CePaTi2O8 (I-4) was studied in r2SCAN meta-GGA, where its unit-cell volume equals 300.7 Å³, its number of formula units Z equals 2 and its volume per atom equals 12.53 Å³.
Within r2SCAN meta-GGA, Hg3Sn2Se4Te (R3m) is found to have a volume of the unit cell (hexagonal axes) of 777.3 Å³ and a number of formula units Z of 3.
C$_8$H$_{14}$N$_2$O$_7$S$_2$ (P2/c) was studied in r2SCAN+rVV10, where its unit cell volume (66 atoms) equals 658.0 Å³.
ZrNi$_3$Zn$_9$ (C2/m) was studied in r2SCAN meta-GGA, where its unit cell volume equals 352.6 Å³, its number of atoms in the cell equals 26 and its volume per atom equals 13.56 Å³.